Computed values

When CoPtPd<sub>2</sub> [Pmmm] is calculated with HSE06 (remark: another spin order may be lower), the total spin moment is 3.21 μB/formula unit.
When RbUReO<sub>6</sub> [Imm2] is calculated with r2SCAN+U, the total spin moment is 0.00 μB/formula unit.
We ran r2SCAN on Ca4HfN4 [Cmcm] and found that its total spin moment is 0.00 μB/formula unit.
When (NH<sub>4</sub>)<sub>2</sub>NaInF<sub>6</sub> [Fm-3m] is calculated with r2SCAN+rVV10, the total spin moment is 0.00 μB/formula unit.
We ran HSE03 on Zr<sub>5</sub>Fe<sub>4</sub>Rh [P4/mmm] and found that its total spin moment is 5.06 μB/formula unit.
When Sr2CaNbN3 [P21/m] is calculated with r2SCAN, the total spin moment is 0.00 μB/formula unit.
When SrLaH<sub>5</sub> [Cc] is calculated with r2SCAN, the total spin moment is 0.00 μB/formula unit.
We ran r2SCAN+rVV10 on RuAuSb6 [C2/m] and found that its total spin moment is 0.00 μB/formula unit.